Calculated properties

cubic Laves phase LuCo2 in Fd-3m | DFT (r2SCAN) | unit cell volume (24 atoms): 350.6 Å³
Sr$_{3}$NF$_{3}$ in No. 221 | DFT-PBEsol | conventional cell volume: 134.0 Å³ | number of atoms in the cell: 7 | volume per atom: 19.15 Å³
HfTi$_{2}$Ni$_{9}$ in No. 166 | DFT-PBE | volume of the unit cell (hexagonal axes): 439.2 Å³ | number of atoms in the cell: 36
PdNiSi$_{2}$ in No. 26 | DFT-PBEsol | conventional cell volume (Z = 2): 105.4 Å³
NbAsSe in Immm | DFT (r2SCAN) | cell volume (Z = 4): 228.4 Å³
stannite-type copper cadmium tin sulfide | SevenNet-0 (machine-learned potential) | volume of the unit cell: 348.2 Å³ | number of formula units Z: 2
C$_{8}$H$_{18}$O$_{4}$S$_{4}$ in No. 15 | r2SCAN+rVV10 | conventional cell volume: 1326 Å³ | number of formula units Z: 4
In$_{3}$AlN$_{4}$ in No. 8 | PET-OMat-S+D3(BJ) (machine-learned potential) | unit cell volume: 228.3 Å³ | number of formula units Z: 2
Ga$_{3}$Al$_{2}$AsN$_{2}$P$_{2}$ in No. 8 | PET-OMAD-S (machine-learned potential) | unit-cell volume: 326.7 Å³ | number of atoms in the cell: 20
ZrCoGe2 in P4/nmm | vdW-DF2 | conventional cell volume: 140.9 Å³ | number of atoms in the cell: 8 | volume per atom: 17.62 Å³
ScBr2 in Fm-3m | DFT-PBEsol | unit cell volume (Z = 4): 296.7 Å³ | volume per atom: 24.73 Å³
PdCO$_{3}$ in No. 62 | r2SCAN+rVV10 | unit cell volume (Z = 4): 235.4 Å³